{"formula": "calcium aluminum phosphide (Ca₃Al₃P)", "sg": "P2₁/m, monoclinic", "xc": "DFT (r2SCAN)", "density of states at the Fermi energy [per eV per atom]": 0.29}
{"formula": "barium zinc silicide (Ba₂Zn₅Si)", "sg": "Cmcm, orthorhombic", "xc": "DFT (r2SCAN)", "density of states at the Fermi energy [per eV per atom]": 0.55}
{"formula": "calcium platinum aluminum germanide (Ca₃PtAl₃Ge₂)", "sg": "P6̄2m, hexagonal", "xc": "DFT (r2SCAN)", "density of states at the Fermi energy [per eV per atom]": 0.31}
{"formula": "Pd-Pt-Zn compound PdPt₂Zn", "sg": "Cmmm, orthorhombic", "xc": "DFT (r2SCAN)", "density of states at the Fermi energy [per eV per atom]": 0.77}
{"formula": "Pr-Ag-Pb compound PrAgPb", "sg": "P6₃mc, hexagonal", "xc": "DFT (r2SCAN)", "density of states at the Fermi energy [per eV per atom]": 0.13}
{"formula": "Cu₂HgSnTe₂Se₂", "sg": "C2, monoclinic", "xc": "r²SCAN+rVV10", "density of states at the Fermi energy [per eV per atom]": 0.011}
{"formula": "La2Ag3Au", "sg": "Pmm2", "xc": "DFT (r2SCAN)", "density of states at the Fermi energy [per eV per atom]": 0.76}
{"formula": "rubidium copper phosphide (RbCu₄P₂)", "sg": "R3̄m, rhombohedral", "xc": "DFT (r2SCAN)", "density of states at the Fermi energy [per eV per atom]": 0.23}